Simulation summary

## Li3TiV4O8 [No. 12]
hybrid DFT (HSE06) results
size of the largest magnetic moment inside any vanadium atomic sphere: 2.06 μ_B

## ZrFe5Si3 [No. 123]
DFT (r2SCAN) results
ε at σ_max in tension: 21 %
σ_ideal (tension ∥ c): 24.0 GPa

## ZrTi2Ga [No. 10]
DFT (r2SCAN) results
real part of the relative permittivity at 633 nm: 4.3
imaginary part of the dielectric constant at a wavelength of 633 nm: 24

## Nb10Si6C [No. 162]
DFT-PBEsol results
cell volume per atom: 15.0 Å^3/atom

## ZrCu5Zn7 [No. 44]
DFT (r2SCAN) results
stiffness coefficient c44: 31.5 GPa
stiffness coefficient c55: 42.2 GPa
stiffness coefficient c66: 48.3 GPa

## film of InGaN2(100) [wurtzite (11-20)] on RbDyO2(0001)
r2SCAN+rVV10 results
interface separation energy: 0.37 J/m^2
shortest distance across the interface: 3.07 Å
interface dipole: 1.91 eV

## Hf5Zr5Sb6 [Amm2]
DFT (r2SCAN) results
density of states at the Fermi level with spin-orbit coupling: 0.69 per eV per atom

## LaAu [Cmcm], (110) surface, ending in Au over La
DFT (r2SCAN) results
WF: 3.55 eV

## film of Pd(111) on RbErS2(10-14)
r2SCAN+rVV10 results
shortest distance across the interface: 2.39 Å
interface dipole: 2.06 eV

## Ba2HfZrS6 [Fm-3m]
r2SCAN + spin-orbit coupling results
remark: The undoped crystal's own electrons and holes change the coefficient by 10 μV/K or more up to 10¹⁹ per cm³ at 900 K, and the second set's often at heavier doping and lower temperature too. Those values, of which some even have their sign reversed, hang on the gap, and on giving electrons and holes the same relaxation time. r2SCAN usually makes a gap too narrow. HSE06 gives these bands a gap of 1.25 eV
Seebeck coefficient S of the undoped material at 600 K: -383 μV/K
Seebeck coefficient S of the undoped material at 900 K: -270 μV/K

## Ca2Ir3Ga [No. 166]
DFT (r2SCAN) results
real part of the relative permittivity at 633 nm: -8.1
imaginary part of the dielectric constant at a wavelength of 633 nm: 23

## CsAgBaBr4 [No. 11]
r2SCAN+rVV10 shifted to the HSE06 gap results
refractive index extrapolated to infinite wavelength: 1.82
high-frequency dielectric constant ε_∞: 3.31
real refractive index (589 nm): 1.86
long-wavelength birefringence: 0.049
birefringence at 589 nm: 0.053
Abbe number: 30

## CsSrCl3 (cesium strontium chloride) [No. 127], p-type conduction
r2SCAN + spin-orbit coupling results
S at carrier concentration 1e+18 cm⁻³ and T = 900 K: 878 μV/K
S at carrier concentration 1e+19 cm⁻³ and T = 900 K: 679 μV/K
S at carrier concentration 1e+20 cm⁻³ and T = 900 K: 481 μV/K
S at carrier concentration 1e+21 cm⁻³ and T = 900 K: 285 μV/K

## SiH3F (fluorosilane) [No. 14]
r2SCAN+rVV10 shifted to the HSE06 gap results
refractive index extrapolated to infinite wavelength: 1.48
high-frequency dielectric constant ε_∞: 2.20
real refractive index (589 nm): 1.50
long-wavelength birefringence: 0.035
birefringence at 589 nm: 0.039
Abbe number: 51

## CuAsSe2 [No. 33]
DFT (r2SCAN) results
ΔE_hull: 79 meV per atom
cohesive energy of the solid: 3.05 eV/atom
volumetric mass density: 5.18 g cm⁻³

## amorphous Zn73Si27 oxide
r2SCAN+rVV10 results
remark: a learned potential made the glass
glass-limit thermal conductivity at 300 K from Cahill's formula: 0.95 W m-1 K-1
high-temperature limit of the Cahill-Pohl minimum thermal conductivity: 1.1 W m-1 K-1
longitudinal acoustic (LA) sound velocity v_LA: 5.11 km/s
transverse sound speed c_T: 2.59 km/s

## Ru2Nb2C3 [No. 2]
HSEsol results
calculated electronic band gap: 0.00 eV

## C10H11NO2S [No. 2]
r2SCAN+rVV10 results
electron effective mass at 27° from [1−1−1]: 1.7 m₀
m_n* at 11° to the bc-plane normal: 2.1 m₀
electron effective mass at 4° from [01−1]: 6.0 m₀

## YCuMgTe3 [No. 11]
r2SCAN+rVV10 results
electron effective mass at 2° from the a axis: 0.23 m₀
electron effective mass along the b axis: 0.25 m₀
electron m* at 2° relative to the a–b plane normal: 2.2 m₀

## film of AlP(110) on CdZnTe2(100) [zincblende (110)]
r2SCAN+rVV10 results
interface separation energy: 0.50 J/m^2
shortest distance across the interface: 2.50 Å
interface dipole: 0.19 eV

## film of Y2BiO2(101) on YB6(110)
r2SCAN+rVV10 results
interface separation energy: 1.59 J/m^2
shortest distance across the interface: 1.42 Å
ΔΦ (Y2BiO2 relative to YB6): -3.08 eV

## Gd3Si2O6Cl5 [C2/m]
hybrid DFT (HSE06) results
high-frequency dielectric constant ε_∞: 2.97
index of refraction (n): 1.72
refractive index anisotropy (Δn): 0.050
reflectance R (hν < E_g): 0.070
electronic polarizability: 30.3 Å³ per formula unit

## CsSbF4 (cesium tetrafluoroantimonate(III)) [No. 55], (201) slab, outermost layer a half-occupied layer of F, subsurface F, from the bulk band edges
DFT (r2SCAN) results
valence band maximum below the vacuum level: 6.83 eV

## MgRhBi2 [No. 164]
DFT (r2SCAN) results
B_0: 69 GPa

## MnFe2Ge3(041) slab [No. 65]
DFT (r2SCAN) results
WF: 4.50 eV

## Mn2OF3 [No. 74]
r2SCAN+U results
stiffness coefficient c11: 225 GPa
stiffness coefficient c12: 107 GPa
stiffness coefficient c13: 102 GPa
stiffness coefficient c22: 199 GPa
stiffness coefficient c23: 47.8 GPa
stiffness coefficient c33: 223 GPa

## CaIn2P2 [No. 194], at 300 kelvin
DFT (r2SCAN) results
lattice thermal conductivity along the a axis: 6.3 W m-1 K-1
lattice thermal conductivity along [010]: 6.3 W m-1 K-1
c-axis phonon thermal conductivity k_ph: 5.4 W m-1 K-1

## Ge5Te6 [No. 166]
r2SCAN+rVV10 results
cell volume per atom: 27.0 Å^3/atom

## BaGe2S5(100) slab [No. 227], outermost layer S, subsurface 2 S (out of Ge2S2), a half-occupied layer of Ba, 2 Ge (out of Ge2S2) and 4 S, from the bulk band edges
hybrid DFT (HSE06) results
surface electron affinity (EA): 4.10 eV

## Tl2HgSnTe4 [No. 121]
hybrid DFT (HSE06) results
calculated lowest direct bandgap: 0.81 eV

## YInTeS [R3m]
r2SCAN+rVV10 results
rate of change of the band gap with pressure: -173 meV/GPa
calculated bandgap volume deformation potential α_V: 5.21 eV
calculated derivative of the smallest direct gap with respect to ln V: 5.67 eV
bulk modulus B: 30.2 GPa

## ordered CdSnSb1.5As0.5 [No. 5]
DFT (r2SCAN) results
rigidity modulus: 21 GPa
E-modulus: 55 GPa